{"compound": "Co3RhPt4", "space_group": "Pmma", "method": "DFT-r2SCAN", "average partial charge on cobalt by Bader partitioning [e]": 0.61, "average partial charge on rhodium by Bader partitioning [e]": 0.09, "average partial charge on platinum by Bader partitioning [e]": -0.48}
{"compound": "Sc2S3-type ytterbium sesquiselenide", "method": "r2SCAN+rVV10", "average partial charge on ytterbium by Bader partitioning [e]": 1.75, "average partial charge on selenium by Bader partitioning [e]": -1.17}
{"compound": "Y6Co2Au", "space_group": "Immm", "method": "DFT-r2SCAN", "average partial charge on yttrium by Bader partitioning [e]": 1.13, "average partial charge on cobalt by Bader partitioning [e]": -2.03, "average partial charge on gold by Bader partitioning [e]": -2.70}
{"compound": "Y12Fe6Bi", "space_group": "Im-3", "method": "DFT-r2SCAN", "average partial charge on yttrium by Bader partitioning [e]": 1.16, "average partial charge on iron by Bader partitioning [e]": -1.85, "average partial charge on bismuth by Bader partitioning [e]": -2.07}
{"compound": "Cu8Ge3", "space_group": "C2/m", "method": "DFT-r2SCAN", "average partial charge on copper by Bader partitioning [e]": 0.04, "average partial charge on germanium by Bader partitioning [e]": -0.10}
{"compound": "NaCmTe2", "space_group": "R-3m", "method": "r2SCAN+rVV10", "average partial charge on sodium by Bader partitioning [e]": 0.86, "average Bader charge of Cm [e]": 1.66, "average partial charge on tellurium by Bader partitioning [e]": -1.26}
{"compound": "cobalt phosphosulfide (CoPS)", "space_group": "Pbca", "method": "DFT-r2SCAN", "average partial charge on cobalt by Bader partitioning [e]": 0.44, "average partial charge on phosphorus by Bader partitioning [e]": 0.18, "average partial charge on sulfur by Bader partitioning [e]": -0.62}
{"compound": "Tm2NiSn6", "space_group": "Cmmm", "method": "DFT-r2SCAN", "average partial charge on thulium by Bader partitioning [e]": 1.47, "average partial charge on nickel by Bader partitioning [e]": -0.53, "average partial charge on tin by Bader partitioning [e]": -0.40}
{"compound": "Mg3ReH7", "space_group": "P63/mmc", "method": "DFT-r2SCAN", "average partial charge on magnesium by Bader partitioning [e]": 1.67, "average partial charge on rhenium by Bader partitioning [e]": -0.46, "average partial charge on hydrogen by Bader partitioning [e]": -0.65}
{"compound": "V6IrSb", "space_group": "Pm-3", "method": "DFT-r2SCAN", "average partial charge on vanadium by Bader partitioning [e]": 0.63, "average partial charge on iridium by Bader partitioning [e]": -2.39, "average partial charge on antimony by Bader partitioning [e]": -1.40}
{"compound": "TaPtGa", "space_group": "P63/mmc", "method": "DFT-r2SCAN", "average partial charge on tantalum by Bader partitioning [e]": 1.25, "average partial charge on platinum by Bader partitioning [e]": -1.52, "average partial charge on gallium by Bader partitioning [e]": 0.27}
{"compound": "Bi2CuTaO6", "space_group": "P21/c", "method": "DFT-r2SCAN", "average partial charge on bismuth by Bader partitioning [e]": 1.95, "average partial charge on copper by Bader partitioning [e]": 0.72, "average partial charge on tantalum by Bader partitioning [e]": 2.99, "average partial charge on oxygen by Bader partitioning [e]": -1.27}